DFT results

With r2SCAN, we obtain for triclinic As2 Bi3 Na1 O10 (space group P1, triclinic) an atomic volume of 14.8 Å3/atom.
Calculations on electrons in CuHgInTe3 (space group Cm) with HSE06 + spin-orbit coupling yield a max. power factor/τ (T = 300 K) of 0.74 ×10¹⁰ W/(m K² s), a max. power factor/τ (T = 600 K) of 4.4 ×10¹⁰ W/(m K² s) and a max. power factor/τ (T = 900 K) of 15 ×10¹⁰ W/(m K² s).
Calculations on monoclinic Al4 Nb1 Ni3 (space group Pm, monoclinic) with HSE06 yield a calculated bandgap energy of 0.00 eV.
Calculations on FeCo5 (space group P-3m1) with r2SCAN yield an imaginary part of the interband dielectric function at 0.5 eV of 51, an imaginary part of the interband dielectric function at 0.75 eV of 27, an imaginary part of the interband dielectric function at 1 eV of 18, an imaginary part of the interband dielectric function at 1.25 eV of 9.0, an imaginary part of the interband dielectric function at 1.5 eV of 7.3 and an imaginary part of the interband dielectric function at 2 eV of 12.
Calculations on AgTiPS5 (space group P-1) with r2SCAN+rVV10 yield an E$_{exf}$ per unit area of 13.9 meV/Å², an E$_{exfoliation}$ of 47 meV per atom, an ionization potential of the 2D sheet of 6.35 eV and an electron affinity of an isolated layer of 5.28 eV.
With r2SCAN and HSE06, we obtain for monoclinic Fe2 S3 Tl1 (space group P2$_{1}$/m, monoclinic) a high-frequency relative permittivity of 6.95, an ε$_{0}$ − ε$_{∞}$ of 12.8, a n of 2.64, a birefringence of 0.534, a reflectivity below the band gap of 0.203 and an electronic polarizability of 22.0 Å³ per formula unit.
Calculations on orthorhombic Mg1 Mn1 S4 Ti1 (space group Imma, orthorhombic) with r2SCAN yield a logarithmic derivative of the magnetic moment with respect to volume of 0.00 and a hydrostatic bulk modulus of 73.7 GPa.
Calculations on rhombohedral Al3 F12 K2 Rb1 (space group R$\bar{3}$m, rhombohedral) with r2SCAN yield a hull distance of 32 meV per atom, a cohesion energy of 4.94 eV atom⁻¹ and a density of 3.07 g cm⁻³.
With r2SCAN, we obtain for LaRh3Zn2 (space group P6/mmm) a minimum rhodium–zinc bond distance d$_{min}$ of 2.53 Å and a minimum lanthanum–zinc bond distance d$_{min}$ of 3.17 Å.
Calculations on migration of the Mg vacancy in rhombohedral magnesium carbodiimide (MgCN$_{2}$) (space group R$\bar{3}$m, rhombohedral) (ion charge: 2, path: the easiest) with r2SCAN on a learned potential's paths yield a migration energy ΔE$_{m}$ of 1.28 eV.
With r2SCAN, we obtain for Sc6AuAl5 (space group Cmmm) an optical dielectric constant (real part, 633 nm) of -1.7 and an absorptive part ε$_{2}$ of the complex permittivity for 633 nm light of 24.
With r2SCAN + spin-orbit coupling, we obtain for cubic strontium titanium trioxide (space group Pm$\bar{3}$m, cubic) a linear spin-splitting coefficient of the conduction band of 0.00 eV Å.